{"compound": "rhombohedral Fe1 O8 Rh3 Zn2", "space_group": "R-3m, #166", "method": "r2SCAN+U", "modulus of elasticity in shear [GPa]": 60.1, "elastic modulus (E) [GPa]": 163, "transverse contraction ratio": 0.36, "ρ_calc [g/cm^3]": 6.77, "incompressibility K [GPa]": 195, "universal anisotropy": 0.13}
{"compound": "rhombohedral Ge1 Ir3 La2", "space_group": "R-3m, #166", "method": "DFT-r2SCAN", "modulus of elasticity in shear [GPa]": 33.1, "elastic modulus (E) [GPa]": 92.8, "transverse contraction ratio": 0.40, "ρ_calc [g/cm^3]": 13.4, "incompressibility K [GPa]": 157, "universal anisotropy": 11}
{"compound": "hexagonal In1 La1 Sr1", "space_group": "P6₃/mmc, #194", "method": "DFT-r2SCAN", "modulus of elasticity in shear [GPa]": 24.3, "elastic modulus (E) [GPa]": 59.3, "transverse contraction ratio": 0.22, "ρ_calc [g/cm^3]": 5.44, "incompressibility K [GPa]": 34.5, "universal anisotropy": 0.14}
{"compound": "Ta3W2B12", "space_group": "Immm", "method": "DFT-r2SCAN", "modulus of elasticity in shear [GPa]": 233, "elastic modulus (E) [GPa]": 557}
{"compound": "rhombohedral Ca1 Pd1 Pt2", "space_group": "R-3m, #166", "method": "DFT-r2SCAN", "modulus of elasticity in shear [GPa]": 60.8, "elastic modulus (E) [GPa]": 161, "transverse contraction ratio": 0.32, "ρ_calc [g/cm^3]": 12.2, "incompressibility K [GPa]": 150, "universal anisotropy": 0.35}
{"compound": "In2F3", "space_group": "P-1", "method": "DFT-r2SCAN", "modulus of elasticity in shear [GPa]": 13.4, "elastic modulus (E) [GPa]": 35.5, "transverse contraction ratio": 0.32, "ρ_calc [g/cm^3]": 5.20, "incompressibility K [GPa]": 28.5, "universal anisotropy": 2.0}
{"compound": "triclinic F30 Mo1 O6 Te6", "space_group": "P-1, #2", "method": "r2SCAN+D4", "modulus of elasticity in shear [GPa]": 10, "elastic modulus (E) [GPa]": 24}
{"compound": "orthorhombic Co3 Fe1 Ge1", "space_group": "Cmcm, #63", "method": "DFT-r2SCAN", "modulus of elasticity in shear [GPa]": 97}
{"compound": "orthorhombic manganese", "space_group": "Cmcm, #63", "method": "DFT-r2SCAN", "modulus of elasticity in shear [GPa]": 41.1, "elastic modulus (E) [GPa]": 103, "transverse contraction ratio": 0.26, "ρ_calc [g/cm^3]": 6.10, "incompressibility K [GPa]": 71.2, "universal anisotropy": 2.5, "experimental value": "Mn (I-43m): bulk modulus = 119 GPa (298 K); Mn (complex cubic, I-43m): Young's modulus = 191 GPa (polycrystal); Mn (phase not stated): density = 7530 kg/m³ (100 K); Mn (α, I-43m): shear modulus = 79.5 GPa; Mn (α, complex cubic, I-43m): Poisson's ratio = 0.24"}
{"compound": "kesterite Cu₂BeSnSe₄", "method": "DFT-r2SCAN", "modulus of elasticity in shear [GPa]": 31.3, "elastic modulus (E) [GPa]": 81.4, "transverse contraction ratio": 0.30, "ρ_calc [g/cm^3]": 5.50, "incompressibility K [GPa]": 67.9, "universal anisotropy": 0.68}
{"compound": "orthorhombic B4 Hf1 Sc1", "space_group": "Pmma, #51", "method": "DFT-r2SCAN", "modulus of elasticity in shear [GPa]": 233, "elastic modulus (E) [GPa]": 521}
{"compound": "triclinic ordered W₀.₅Mo₀.₅O₃", "space_group": "P-1, #2", "method": "r2SCAN+U", "modulus of elasticity in shear [GPa]": 43, "elastic modulus (E) [GPa]": 97}
{"compound": "tetragonal Bi1 O2 Y2", "space_group": "I4/mmm, #139", "method": "DFT-r2SCAN", "modulus of elasticity in shear [GPa]": 36, "elastic modulus (E) [GPa]": 94}
{"compound": "half-Heusler LiGaSn", "space_group": "F-43m, #216", "method": "DFT-r2SCAN", "modulus of elasticity in shear [GPa]": 40, "elastic modulus (E) [GPa]": 93}
{"compound": "cubic N1 Ni2 W3", "space_group": "P4₁32, #213", "method": "DFT-r2SCAN", "modulus of elasticity in shear [GPa]": 170, "elastic modulus (E) [GPa]": 435}
{"compound": "Nd3Se2I5", "space_group": "Pnma", "method": "r2SCAN+rVV10", "modulus of elasticity in shear [GPa]": 14, "elastic modulus (E) [GPa]": 39}
{"compound": "BaNiIrAs2", "space_group": "I-4m2", "method": "DFT-r2SCAN", "modulus of elasticity in shear [GPa]": 35.8, "elastic modulus (E) [GPa]": 93.2, "transverse contraction ratio": 0.30, "ρ_calc [g/cm^3]": 8.58, "incompressibility K [GPa]": 78.6, "universal anisotropy": 0.37}
{"compound": "antifluorite Be₂Si", "method": "DFT-PBEsol", "modulus of elasticity in shear [GPa]": 48, "elastic modulus (E) [GPa]": 125}
{"compound": "PdCrSbO6", "space_group": "P42nm", "method": "r2SCAN+U", "modulus of elasticity in shear [GPa]": 90.1, "elastic modulus (E) [GPa]": 238, "transverse contraction ratio": 0.32, "ρ_calc [g/cm^3]": 6.47, "incompressibility K [GPa]": 220, "universal anisotropy": 5.6}
{"compound": "trigonal Be2 Mg1 P2", "space_group": "P-3m1, #164", "method": "DFT-r2SCAN", "modulus of elasticity in shear [GPa]": 64, "elastic modulus (E) [GPa]": 157}
{"compound": "trigonal ordered Ga₀.₅Al₀.₅SiAs", "space_group": "P3m1, #156", "method": "r2SCAN+rVV10", "modulus of elasticity in shear [GPa]": 52, "elastic modulus (E) [GPa]": 129}
{"compound": "rhombohedral Co2 Ga4 Mn1", "space_group": "R-3m, #166", "method": "DFT-r2SCAN", "modulus of elasticity in shear [GPa]": 69, "elastic modulus (E) [GPa]": 179}
{"compound": "tetragonal Br1 Cs1 F1", "space_group": "I4/mmm, #139", "method": "r2SCAN+rVV10", "modulus of elasticity in shear [GPa]": 8.7, "elastic modulus (E) [GPa]": 23.2, "transverse contraction ratio": 0.33, "ρ_calc [g/cm^3]": 4.31, "incompressibility K [GPa]": 22.5, "universal anisotropy": 2.2}
{"compound": "TaRh2Au", "space_group": "P4/mmm", "method": "DFT-r2SCAN", "modulus of elasticity in shear [GPa]": 122, "elastic modulus (E) [GPa]": 316, "transverse contraction ratio": 0.30, "ρ_calc [g/cm^3]": 15.9, "incompressibility K [GPa]": 258, "universal anisotropy": 0.39}